First-principles data

ScAu4In (space group #82); r2SCAN; cell volume V (12 atoms): 231.1 Å³; volume per atom: 19.26 Å³
SrAu2GeS2Se2 (space group C2); HSE06 (remark: doubtful: it relaxed to a cell whose proportions differ from the given one's by over 8%); cell volume V: 434.2 Å³; number of atoms in the cell: 16; volume per atom: 27.14 Å³
zinc-blende HgSe; PET-OMat-S+D3(BJ) (machine-learned potential); volume of the conventional unit cell (Z = 4): 236.3 Å³
Ba2Nb2O5N (space group #123); r2SCAN; conventional cell volume: 138.2 Å³; number of atoms in the cell: 10; volume per atom: 13.82 Å³
KBaBiHfO6 (space group #216); r2SCAN; cell volume V (Z = 4): 578.8 Å³; volume per atom: 14.47 Å³
zinc-blende AlP (space group #216); r2SCAN; cell volume V (8 atoms): 164.4 Å³
Ti3SiO (space group Cmcm); r2SCAN; unit cell volume (20 atoms): 259.2 Å³
beta-Zr2N2S; r2SCAN; cell volume: 145.8 Å³; number of formula units Z: 2; volume per atom: 14.58 Å³
LaMg4Ir (space group P-62m); r2SCAN; volume of the conventional unit cell (18 atoms): 412.6 Å³; volume per atom: 22.92 Å³
CuAlSi2As4 (space group #111); r2SCAN+rVV10; unit cell volume (8 atoms): 167.1 Å³; volume per atom: 20.89 Å³
Na2MoF5 (space group #15); r2SCAN+U; volume of the conventional unit cell: 457.9 Å³; number of formula units Z: 4
MgTlBiCl6 (space group #149); HSE06; unit-cell volume: 288.7 Å³; number of formula units Z: 1; volume per atom: 32.08 Å³
OsGe2 (space group #12); r2SCAN+D3; unit cell volume (12 atoms): 186.0 Å³
Cs4TlPb2BiO6 (space group #160); HSE06; cell volume V (hexagonal axes): 1177 Å³; number of atoms in the cell: 42; volume per atom: 28.03 Å³
CaInAlCl2F4 (space group #5); PBEsol; conventional cell volume: 363.1 Å³; number of formula units Z: 2
Sr2FeGaAsO3 (space group P4/nmm); r2SCAN; unit cell volume: 245.6 Å³; number of atoms in the cell: 16; volume per atom: 15.35 Å³